DFT results

At the DD-PBE0 level, orthorhombic CaInICl₂ in Cmc2₁ shows a calculated band gap of 4.4 eV.